Task: estimate the r²SCAN result for cubic MgO$_2$.
Answer: bulk modulus 143 GPa

Q: What does r2SCAN with HSE06 band edges give for antisite bismuth on the vanadium sublattice (Bi$_\text{V}$) in tetragonal scheelite VBiO$_4$ (remark: further charges may be stable)?
A: The zero phonon line (hole capture at charge -1) is 1.67 eV, the relaxation energy (hole capture at charge -1) is 0.73 eV, the mean phonon energy (hole capture at charge -1) is 67 meV, the lower bound on the Huang Rhys factor (hole capture at charge -1) is 11.0 and the emission peak if radiative (hole capture at charge -1) is 0.94 eV.